Computed values

- Ba<sub>3</sub>Ir<sub>2</sub>Ga in P2<sub>1</sub>/c: DFT-r2SCAN bulk resistivity times mean free path along the axis where the product is largest 139 ×10⁻¹⁶ Ω m²